Calculated properties

1. triclinic KC2O2N5 in P-1: DFT (r2SCAN) cell volume V 520.4 Å³, number of formula units Z 4
2. rosiaite-type PbSb2O6: WC volume of the unit cell (9 atoms) 136.0 Å³
3. cubic PtGa in P213: DFT (r2SCAN) unit cell volume 119.2 Å³, number of atoms in the cell 8
4. Be2SiP2Se in I-4m2: r2SCANh cell volume V 201.6 Å³, number of atoms in the cell 12, volume per atom 16.80 Å³
5. monoclinic La2NiPtO6 in P21/c: DFT (r2SCAN) cell volume 248.6 Å³, number of formula units Z 2
6. trigonal InGa5As5Sb in P3m1: MACE-MPA-0 (machine-learned potential) volume of the unit cell 309.3 Å³, number of formula units Z 1, volume per atom 25.78 Å³
7. K3YBi2Se6 in C2/m: r2SCAN+rVV10 cell volume V (24 atoms) 708.2 Å³
8. tetragonal Nb4CuAg in P4mm: PET-OMAD-S (machine-learned potential) unit-cell volume (Z = 1) 98.92 Å³, volume per atom 16.49 Å³
9. orthorhombic Fr3RbBrCl3 in Amm2: DFT (PBEsol) conventional cell volume (Z = 2) 684.2 Å³
10. monoclinic Li2H2SeO5 in P21: MACE-MPA-0 (machine-learned potential) unit-cell volume (Z = 2) 240.8 Å³
11. BaAgCuTe2 in Pnma: r2SCAN+rVV10 volume of the conventional unit cell (20 atoms) 548.2 Å³
12. monoclinic WO2 in P21/c: PET-MAD-S 1.6 (machine-learned potential) cell volume (12 atoms) 118.0 Å³
13. rhombohedral RuCuAl4 in R-3m: PET-OMat-S (machine-learned potential) cell volume V (hexagonal axes) 299.1 Å³, number of formula units Z 3
14. EuMgSiO4 in I-4: DFT (r2SCAN) conventional cell volume (14 atoms) 191.8 Å³
15. D022 TiAl3: EAM (force field) (remark: doubtful: it relaxed to a cell whose proportions differ from the given one's by over 8%) cell volume 136.6 Å³, number of formula units Z 2
16. tetragonal Zr2Co in I4/mcm: mBEEF unit cell volume (12 atoms) 217.1 Å³
17. cubic Ca2NiO4 in Fd-3m: DFT (r2SCAN) volume of the unit cell 745.6 Å³, number of atoms in the cell 56
18. triclinic YIn2Ga9N12 in P1: GFN1-xTB (tight binding) cell volume 321.3 Å³, number of atoms in the cell 24
19. monoclinic GaAlSe3 in Cc: DFT (PBEsol) unit cell volume 490.8 Å³, number of atoms in the cell 20, volume per atom 24.54 Å³
20. rhombohedral AgZn7Ni8O16 in R-3m: r2SCAN+U unit-cell volume (hexagonal axes, 96 atoms) 921.6 Å³
21. monoclinic ScTaO4 in C2/m: hybrid DFT (HSE06) unit cell volume 326.9 Å³, number of atoms in the cell 24, volume per atom 13.62 Å³
22. Mg3MnO4 in Pm-3m: rigid-ion Morse (force field) cell volume V 79.05 Å³, number of atoms in the cell 8
23. cubic Mg6SbPN2 in Fm-3m: DFT (r2SCAN) volume of the unit cell (Z = 4) 614.8 Å³
24. tetragonal Cs2TeI5Br in I4mm: r2SCAN+rVV10 cell volume (18 atoms) 774.7 Å³